First-principles data

r²SCAN gives Sc2Au4ZnIn (space group R-3m) (remark: metallic, and in good metals electrons carry most of the heat) a Pugh ratio (K/G) of 4.72, a longitudinal wave velocity of 3.54 km s⁻¹, a shear wave velocity of 1.44 km s⁻¹, an average sound velocity of 1.63 km s⁻¹, a Debye temp. of 184 K and a κL,min of 0.51 W m-1 K-1.

r²SCAN predicts that Ti2In5 (space group P4/mbm) (remark: metallic, and in good metals electrons carry most of the heat) has a Pugh ratio (K/G) of 1.61, a longitudinal wave velocity of 4.45 km s⁻¹, a shear wave velocity of 2.60 km s⁻¹, an average sound velocity of 2.88 km s⁻¹, a Debye temp. of 308 K and a κL,min of 0.69 W m-1 K-1.

r²SCAN predicts that ScRh3C (space group Pm-3m) (remark: metallic, and in good metals electrons carry most of the heat) has a Pugh ratio (K/G) of 2.46, a longitudinal wave velocity of 6.31 km s⁻¹, a shear wave velocity of 3.24 km s⁻¹, an average sound velocity of 3.63 km s⁻¹, a Debye temp. of 454 K and a κL,min of 1.3 W m-1 K-1.

r²SCAN predicts that Mg3IrPd2In3 (space group P-62m) (remark: metallic, and in good metals electrons carry most of the heat) has a Pugh ratio (K/G) of 2.90, a longitudinal wave velocity of 4.04 km s⁻¹, a shear wave velocity of 1.97 km s⁻¹, an average sound velocity of 2.21 km s⁻¹, a Debye temp. of 249 K and a κL,min of 0.63 W m-1 K-1.

r²SCAN predicts that Zr2Ir3PtSi4 (space group P-4m2) (remark: metallic, and in good metals electrons carry most of the heat) has a Pugh ratio (K/G) of 3.37, a longitudinal wave velocity of 5.23 km s⁻¹, a shear wave velocity of 2.41 km s⁻¹, an average sound velocity of 2.72 km s⁻¹, a Debye temp. of 323 K and a κL,min of 0.89 W m-1 K-1.

r²SCAN predicts that CrMn3N (space group Pmn2_1) (remark: metallic, and in good metals electrons carry most of the heat) has a Pugh ratio (K/G) of 1.24, a longitudinal wave velocity of 5.52 km s⁻¹, a shear wave velocity of 3.44 km s⁻¹, an average sound velocity of 3.79 km s⁻¹, a Debye temp. of 487 K and a κL,min of 1.3 W m-1 K-1.

r²SCAN gives Y4ScAg5 (space group P4/mmm) (remark: metallic, and in good metals electrons carry most of the heat) a Pugh ratio (K/G) of 2.44, a longitudinal wave velocity of 4.14 km s⁻¹, a shear wave velocity of 2.13 km s⁻¹, an average sound velocity of 2.39 km s⁻¹, a Debye temp. of 250 K and a κL,min of 0.58 W m-1 K-1.

r²SCAN predicts that MoMnNi2P4 (space group Pmm2) (remark: metallic, and in good metals electrons carry most of the heat) has a Pugh ratio (K/G) of 1.68, a longitudinal wave velocity of 6.85 km s⁻¹, a shear wave velocity of 3.95 km s⁻¹, an average sound velocity of 4.38 km s⁻¹, a Debye temp. of 555 K and a κL,min of 1.5 W m-1 K-1.

r²SCAN gives Sc4Si2C (space group C2/m) (remark: metallic, and in good metals electrons carry most of the heat) a Pugh ratio (K/G) of 1.58, a longitudinal wave velocity of 7.48 km s⁻¹, a shear wave velocity of 4.38 km s⁻¹, an average sound velocity of 4.86 km s⁻¹, a Debye temp. of 558 K and a κL,min of 1.3 W m-1 K-1.

r²SCAN+rVV10 predicts that C14H15NO3 (space group P2_1) has a Pugh ratio (K/G) of 2.65, a longitudinal wave velocity of 3.58 km s⁻¹, a shear wave velocity of 1.79 km s⁻¹, an average sound velocity of 2.01 km s⁻¹, a Debye temp. of 287 K and a κL,min of 0.92 W m-1 K-1.

r²SCAN predicts that Ce2WC2 (space group P42/mnm) (remark: metallic, and in good metals electrons carry most of the heat) has a Pugh ratio (K/G) of 1.79, a longitudinal wave velocity of 4.71 km s⁻¹, a shear wave velocity of 2.66 km s⁻¹, an average sound velocity of 2.96 km s⁻¹, a Debye temp. of 344 K and a κL,min of 0.85 W m-1 K-1.

r²SCAN predicts that Y12Ni5Ga (space group Immm) (remark: metallic, and in good metals electrons carry most of the heat) has a Pugh ratio (K/G) of 2.31, a longitudinal wave velocity of 4.14 km s⁻¹, a shear wave velocity of 2.17 km s⁻¹, an average sound velocity of 2.42 km s⁻¹, a Debye temp. of 249 K and a κL,min of 0.56 W m-1 K-1.

r²SCAN predicts that Ba2Pd5In4 (space group Fmmm) (remark: metallic, and in good metals electrons carry most of the heat) has a Pugh ratio (K/G) of 2.88, a longitudinal wave velocity of 3.59 km s⁻¹, a shear wave velocity of 1.75 km s⁻¹, an average sound velocity of 1.97 km s⁻¹, a Debye temp. of 203 K and a κL,min of 0.48 W m-1 K-1.

r²SCAN predicts that Sc6FeGe2 (space group P-62m) (remark: metallic, and in good metals electrons carry most of the heat) has a Pugh ratio (K/G) of 1.55, a longitudinal wave velocity of 5.89 km s⁻¹, a shear wave velocity of 3.47 km s⁻¹, an average sound velocity of 3.84 km s⁻¹, a Debye temp. of 419 K and a κL,min of 0.96 W m-1 K-1.

r²SCAN gives Mg2AgZn16 (space group R3m) (remark: metallic, and in good metals electrons carry most of the heat) a Pugh ratio (K/G) of 3.68, a longitudinal wave velocity of 4.11 km s⁻¹, a shear wave velocity of 1.84 km s⁻¹, an average sound velocity of 2.07 km s⁻¹, a Debye temp. of 248 K and a κL,min of 0.70 W m-1 K-1.

r²SCAN predicts that NbFeAs (space group Pnma) (remark: metallic, and in good metals electrons carry most of the heat) has a Pugh ratio (K/G) of 2.28, a longitudinal wave velocity of 5.55 km s⁻¹, a shear wave velocity of 2.92 km s⁻¹, an average sound velocity of 3.27 km s⁻¹, a Debye temp. of 397 K and a κL,min of 1.1 W m-1 K-1.

r²SCAN predicts that MoNiPt6 (space group C2/m) (remark: metallic, and in good metals electrons carry most of the heat) has a Pugh ratio (K/G) of 2.70, a longitudinal wave velocity of 4.57 km s⁻¹, a shear wave velocity of 2.28 km s⁻¹, an average sound velocity of 2.55 km s⁻¹, a Debye temp. of 310 K and a κL,min of 0.84 W m-1 K-1.

r²SCAN gives Ca2PdPt3 (space group R-3m) (remark: metallic, and in good metals electrons carry most of the heat) a Pugh ratio (K/G) of 2.34, a longitudinal wave velocity of 4.34 km s⁻¹, a shear wave velocity of 2.27 km s⁻¹, an average sound velocity of 2.54 km s⁻¹, a Debye temp. of 284 K and a κL,min of 0.70 W m-1 K-1.

r²SCAN gives Tl3HfF7 (space group R3m) a Pugh ratio (K/G) of 3.33, a longitudinal wave velocity of 2.46 km s⁻¹, a shear wave velocity of 1.14 km s⁻¹, an average sound velocity of 1.28 km s⁻¹, a Debye temp. of 143 K and a κL,min of 0.37 W m-1 K-1.

r²SCAN predicts that Sr2PtCuGa4 (space group Amm2) (remark: metallic, and in good metals electrons carry most of the heat) has a Pugh ratio (K/G) of 2.00, a longitudinal wave velocity of 3.80 km s⁻¹, a shear wave velocity of 2.08 km s⁻¹, an average sound velocity of 2.32 km s⁻¹, a Debye temp. of 249 K and a κL,min of 0.58 W m-1 K-1.

r²SCAN gives MgVRh (space group P4/nmm) (remark: metallic, and in good metals electrons carry most of the heat) a Pugh ratio (K/G) of 1.58, a longitudinal wave velocity of 5.32 km s⁻¹, a shear wave velocity of 3.11 km s⁻¹, an average sound velocity of 3.45 km s⁻¹, a Debye temp. of 413 K and a κL,min of 1.0 W m-1 K-1.

r²SCAN gives NbMoSi4 (space group P2) (remark: metallic, and in good metals electrons carry most of the heat) a Pugh ratio (K/G) of 1.26, a longitudinal wave velocity of 8.30 km s⁻¹, a shear wave velocity of 5.15 km s⁻¹, an average sound velocity of 5.67 km s⁻¹, a Debye temp. of 702 K and a κL,min of 1.8 W m-1 K-1.

r²SCAN gives YAg2Zn4 (space group I4/mmm) (remark: metallic, and in good metals electrons carry most of the heat) a Pugh ratio (K/G) of 3.92, a longitudinal wave velocity of 4.01 km s⁻¹, a shear wave velocity of 1.75 km s⁻¹, an average sound velocity of 1.97 km s⁻¹, a Debye temp. of 228 K and a κL,min of 0.63 W m-1 K-1.

r²SCAN+rVV10 gives VSbS4 (space group C2/m) a Pugh ratio (K/G) of 1.45, a longitudinal wave velocity of 4.33 km s⁻¹, a shear wave velocity of 2.59 km s⁻¹, an average sound velocity of 2.87 km s⁻¹, a Debye temp. of 309 K and a κL,min of 0.69 W m-1 K-1.